First-principles data

| Formula | Space group | Theory | Result |
|---|---|---|---|
| intermetallic YZrBi | I4/mmm, tetragonal | r2SCAN+rVV10 | unit cell volume (12 atoms) 315.2 Å³ |
| RbPS$_3$ | C222$_1$, orthorhombic | HSEsol | unit cell volume 544.6 Å³; number of atoms in the cell 20; volume per atom 27.23 Å³ |
| Zr$_5$CN$_4$ | Immm, orthorhombic | GGA-PBEsol | unit cell volume 239.7 Å³; number of formula units Z 2 |
| ilmenite-type ZnSnO3 | R-3 | r2SCAN+rVV10 | unit cell volume (hexagonal axes) 338.7 Å³; number of formula units Z 6; volume per atom 11.29 Å³ |
| ZrAgAl | P-62m | GGA-PBEsol | unit cell volume 164.8 Å³; number of atoms in the cell 9 |
| NiSbTe4 | P2/m | GGA-PBEsol | unit cell volume 155.6 Å³; number of atoms in the cell 6 |
| Mg$_3$Cd$_2$ZnTe$_6$ (magnesium cadmium zinc telluride) | P3m1, trigonal | r²SCAN | unit cell volume 399.4 Å³; number of formula units Z 1; volume per atom 33.28 Å³ |
| Lu$_3$TeS$_2$ | P$\bar{3}$m1, trigonal | r²SCAN | unit cell volume (Z = 1) 130.7 Å³ |
| tetragonal TlInTe2 | I4/mcm | r2SCAN+rVV10 | unit cell volume 524.6 Å³; number of formula units Z 4; volume per atom 32.79 Å³ |
| InAl$_5$AsSb$_5$ | P3m1, trigonal | GGA-PBEsol | unit cell volume 347.7 Å³; number of atoms in the cell 12 |
| TaPt6Sn | P4/mmm | GGA-PBEsol | unit cell volume (Z = 1) 126.4 Å³ |
| Be$_2$Si$_2$BiSb$_3$ | C2, monoclinic | r²SCAN | unit cell volume (Z = 2) 403.2 Å³ |
| CaSn$_2$O$_5$ (calcium tin oxide) | Cmcm, orthorhombic | rigid-ion Morse (force field) | unit cell volume 455.3 Å³; number of formula units Z 4; volume per atom 14.23 Å³ |
| BiCoO$_3$ (bismuth cobaltate) | Pnma, orthorhombic | r2SCAN+rVV10 | unit cell volume 215.8 Å³; number of atoms in the cell 20 |
| Ba$_2$SiS$_4$ (barium orthothiosilicate) | Ama2, orthorhombic | PET-OMAD-S (machine-learned potential) | unit cell volume 770.6 Å³; number of atoms in the cell 28 |
| ScCuSi (scandium copper silicide) | Cmcm, orthorhombic | BEEF-vdW | unit cell volume 192.7 Å³; number of atoms in the cell 12; volume per atom 16.05 Å³ |